Simulation summary

SrCaThTe<sub>4</sub> (strontium calcium thorium telluride) (P2/m) / r²SCAN+rVV10 / formation energy with respect to competing phases 44 meV per atom